Simulation summary

- cubic BaTiO3 (Pm-3m): GGA-PBE unit cell volume 65.45 Å³, number of atoms in the cell 5